HfSn2O4 in P4_2/mbc
functional: r2SCAN+rVV10
total magnetic moment: 0.00 μB per formula unit